Sn2Ge5C (Cmm2) | r²SCAN | unit cell volume (16 atoms) 358.3 Å³
Fe4Co6AlGa (C2/m) | GGA-PBEsol | unit cell volume 266.9 Å³ | number of formula units Z 2
Y2CoPt3Si4 (P-4m2) | r²SCAN | unit cell volume 166.4 Å³ | number of formula units Z 1
NaLuPo2 (R-3m) | r²SCAN | unit cell volume (hexagonal axes, Z = 3) 396.8 Å³ | volume per atom 33.06 Å³
VMo3S6Se2 (Pm) | PBE+D3(BJ) | unit cell volume (Z = 1) 211.2 Å³
NiAl2 (P-62m) | r²SCAN | unit cell volume (9 atoms) 118.0 Å³
Nb2V2CN3 (P3m1) | SevenNet-l3i5 (machine-learned potential) | unit cell volume (Z = 1) 80.80 Å³ | volume per atom 10.10 Å³
Sc3CuO (Cmcm) | GGA-PBEsol | unit cell volume (Z = 4) 311.5 Å³ | volume per atom 15.58 Å³
GaAlInP3 (Cm) | PET-OMAD-S+D3(BJ) (machine-learned potential) | unit cell volume 1023 Å³ | number of formula units Z 8
FeCm3O6 (Cmc21) | r²SCAN+U | unit cell volume (40 atoms) 582.0 Å³
Ag2AlInSeS3 (P1) | HSE | unit cell volume 191.0 Å³ | number of formula units Z 1
Na2WOCl5 (I4mm) | r²SCAN | unit cell volume (Z = 2) 456.7 Å³ | volume per atom 25.37 Å³
SrAlSn3 (C2/m) | r²SCAN | unit cell volume 563.0 Å³ | number of formula units Z 4 | volume per atom 28.15 Å³
TaRhCo4 (F-43m) | optB88-vdW | unit cell volume 294.6 Å³ | number of atoms in the cell 24
Zr8Si (I4/mmm) | r²SCAN | unit cell volume (Z = 2) 391.4 Å³
GaAl2P3 (Immm) | LDA | unit cell volume 190.5 Å³ | number of atoms in the cell 12 | volume per atom 15.88 Å³